First-principles data

formula & space group & method & softest optical mode frequency at q = 0 (negative if unstable) [1/cm] & mean linear expansion coefficient α at 300 K [×10⁻⁶ K⁻¹] & heat-capacity-weighted average of the mode Grüneisen parameters at 300 K & Cp at 300 K [J/(mol K)] & third-law entropy at 298.15 K [J/(mol K)] \\
\hline
C₅Si₄Ti & Imm2, #44 & PET-OMAD-S (machine-learned potential) & 165.1 & 1.865 & 0.489 & 149.1 & 108.6 \\